Calculated properties

1. Y6O5F8 in No. 21: r2SCAN energy above hull 77 meV/atom, cohesive energy 6.62 eV/atom, density 4.94 g/cm³
2. Sc4PtAl in No. 216: r2SCAN spin polarisation of the current, negative for the minority spin 12 %, lowest plasma frequency of any direction 1.30 eV, highest plasma frequency of any direction 1.30 eV, resistivity times mean free path 42.8 10⁻¹⁶ Ω m², resistivity times mean free path, along the best axis 42.8 10⁻¹⁶ Ω m², resistivity times mean free path, along the worst axis 42.8 10⁻¹⁶ Ω m²
3. amorphous Ga0.4O0.6, P_Ga defect, site-averaged: r2SCAN (remark: the same calculation in HSE06 failed its lab check; a learned potential made the glass) transition level above valence band (0/-1) 3.81 eV, transition level above valence band (+2/0) 2.60 eV
4. Mg3ZnSe4 in P-43m, Li on Mg's site, in the growth that favours it most: r2SCAN+rVV10 with HSE06 band edges (remark: further charges may be stable) formation energy with Fermi level in mid gap 0.26 eV
5. Ca2FeAuN in P4/mmm: r2SCAN states at the Fermi level 0.78 per eV per atom
6. η-carbide Nb3Cr3C(110) surface, top layer 2 Nb, then CrC and, on the other side, top layer Cr, then Nb2Cr3C: r2SCAN mean surface energy 3.08 J/m², mean tensile surface stress averaged over directions 2.2 N/m
7. PdP2S6 in No. 5: r2SCAN and r2SCAN+rVV10 (remark: signs depend on the cell's orientation) Pockels coefficient (r61) -4.59 pm/V, Pockels coefficient (r12) -4.47 pm/V, Pockels coefficient (r22) 3.87 pm/V, Pockels coefficient (r32) -1.81 pm/V, Pockels coefficient (r43) -0.91 pm/V, Pockels coefficient (r52) -0.22 pm/V
8. Ni3B in No. 11: r2SCAN field gradient Vzz (B) -0.35 ×10²¹ V/m², field gradient's asymmetry (B) 0.24, quadrupole coupling size (B) 0.342 MHz, highest NQR line (B) 0.173 MHz